DFT results

r2SCAN+U predicts that Cu6FeO8 (space group Fm-3m) has a density of electronic states at ε_F of 0.010 per eV per atom.
DFT-r2SCAN predicts that YAl (space group Cmcm, orthorhombic) has a density of electronic states at ε_F of 0.56 per eV per atom.